DFT results

[HISS] SnCo2Zr [I4/mmm, No. 139] (remark: another spin order may be lower): net magnetic moment = 2.42 μB per formula unit
[BLYP] D022 VPd3 [I4/mmm] (remark: not the ground state): total magnetic moment = 1.23 μB/formula unit
[DFT (r2SCAN)] IrFe [P63/mmc, No. 194]: total magnetic moment = 0.00 μB/formula unit
[DFT (r2SCAN)] Hf3MgO [Cmcm, No. 63]: total magnetic moment per formula unit = 0.00 μB